DFT results

According to DFT (r2SCAN), Co2Nb3Ge4 (C2/m, No. 12) (remark: another spin order may be lower) has a total magnetic moment of 1.57 μB per formula unit.

At the r2SCAN+U level, Fe5V4O15 (C2/c, No. 15) shows a magnetic moment of 0.00 μB per formula unit.

At the DFT (r2SCAN) level, CrHf4N5 (R-3m, No. 166) shows a total spin moment per formula unit of 2.39 μB.

According to DFT (r2SCAN), TiPd2Al3 (P4/mmm) has a net magnetic moment of 0.00 μB/formula unit.

According to DFT (PBEsol), UAg2Si2 (P4/nmm, No. 129) (remark: another spin order may be lower) has a magnetic moment of 2.45 μB/formula unit.

According to DFT (r2SCAN), Nb4Si (P21/m, No. 11) has a total spin moment per formula unit of 0.00 μB.

At the HSE03 level, WVS2Te2 (P3m1, No. 156) (remark: another spin order may be lower) shows a total magnetic moment per formula unit of 1.01 μB.

At the DFT (r2SCAN) level, LiBeAlF6 (P312, No. 149) shows a net moment per formula unit of 0.00 μB.

According to DFT (PBEsol), tolbachite (copper(II) chloride) (C2/m, No. 12) has a net magnetic moment of 0.00 μB/formula unit.

According to DFT (r2SCAN), CaCoGa2 (Cmcm) has a total spin moment of 0.00 μB per formula unit.

At the DFT (r2SCAN) level, Mg3Hg2Se5 (C2, No. 5) shows a total magnetic moment of 0.00 μB per formula unit.

According to r2SCAN0, La6IrO12 (R-3, No. 148) (remark: other calculations of this phase find no net moment) has a magnetic moment of 3.00 μB/formula unit.